DFT results

GaN (P63/mmc) by DFT-HSE06 (remark: doubtful: it includes the strain energy of another functional's geometry) => relative energy vs. the wurtzite polymorph 634.8 meV atom⁻¹
CoZr4N5 (I4/m), spins ferromagnetic by DFT-r2SCAN => heat of formation -1.58 eV atom⁻¹
ZnNiPdO4 (Imma, orthorhombic) by r2SCAN+U => electron effective mass for density of states calculations 0.63 m₀, electron effective density of states (Nc) at 300 K 1.3e+19 cm⁻³, energy difference from the first conduction band to the next with the same spin 0.00 eV, effective hole mass 2.3 m₀, hole density-of-states effective mass 5.0 m₀, effective density of states in the valence band at 300 K 2.8e+20 cm⁻³
CrB-type ZrPd (110) surface by r2SCAN+rVV10 => γ_surf 2.09 J m⁻²
CaYCu2Si4 (Amm2, orthorhombic) by DFT-r2SCAN => heat of formation -0.52 eV atom⁻¹
Ru2RhGa3 (P4/mmm, tetragonal) by DFT-r2SCAN => volume-normalised absorption cross-section of a small spherical particle in water over 400–700 nm 16 μm²/μm³, volume-normalised absorption cross-section of a small spherical particle in water over 700–1350 nm 9.7 μm²/μm³
Mg4AgAl (I422, tetragonal) by DFT-r2SCAN => width of the hyperbolic region 0.00 eV, mean imaginary dielectric constant ε₂ due to interband transitions at wavelengths of 800 to 2500 nm 63
Ta4Nb3 (P6/mmm, hexagonal) by MACE-MPA-0 (machine-learned potential) => lowest q = 0 optical phonon frequency ν_opt (minus sign if imaginary) 43.52 cm⁻¹
Na2UPuSe4 (P2/m, monoclinic) by r2SCAN+rVV10 => unsigned on-site spin magnetic moment (U, w/ SOC) 2.41 μ_B, unsigned on-site spin magnetic moment (Pu, w/ SOC) 4.78 μ_B, net spin moment with SOC 7.75 μB per formula unit
Rb2NaZnF6 (Fm-3m, cubic) by DFT-PBEsol => bulk modulus 43 GPa
SrMg2O3 (Immm, orthorhombic), in the BaMg2O3 lattice by DFT-PBEsol => electron band mass 0.34 m₀
HfZrRh2As2 (P-4m2, tetragonal) by DFT-HSE06 => volume 18.3 Å^3/atom